Sr3CaTe4 in Cmmm, orthorhombic, temp. 300 K by r²SCAN+rVV10 -> cutoff frequency for 50% of the phonon heat transport in 100 nm grains 61 1/cm, cutoff frequency for 90% of the phonon heat transport in 100 nm grains 97 1/cm